Computed values

Formula & Space group & Theory & Result \\
\hline
monoclinic NH4Ni(HCO2)Cl2 & C2/c & r²SCAN+U+rVV10 & other spins edge below the valence band top 0.90 eV; other spins edge above the conduction band bottom 1.44 eV \\
orthorhombic AgSrAsO4 & Cmcm & r2SCAN meta-GGA & lowest optical phonon at the zone centre (negative if imaginary) 32.26 cm⁻¹ \\
Sc12MgNi6 & Im-3 & r2SCAN meta-GGA & volume 19.6 Å³ per atom \\
ErNi9In2 & P4/mbm & r2SCAN meta-GGA & mean Bader basin volume (Er) 15.0 Å³; mean Bader basin volume (Ni) 12.5 Å³; mean Bader basin volume (In) 16.1 Å³ \\
orthorhombic AgSc2 & Cmcm & r2SCAN meta-GGA & plasma frequency 3.26 eV; rms Fermi velocity 2.71 ×10⁵ m/s; resistivity times mean free path 13.8 ×10⁻¹⁶ Ω m²; lowest plasma frequency 2.79 eV; highest plasma frequency 3.68 eV; resistivity times mean free path along best axis 12.0 ×10⁻¹⁶ Ω m² \\
tetragonal Ga4CuBa2Ge3 & P-4m2 & r2SCAN meta-GGA & formation energy -0.38 eV per atom \\
tetragonal RuNi2Nb & P4/mmm & r2SCAN meta-GGA & formation energy -0.26 eV per atom \\
monoclinic Au2ThRb2S4 & C2/m & r²SCAN+SOC & formation energy -1.28 eV per atom \\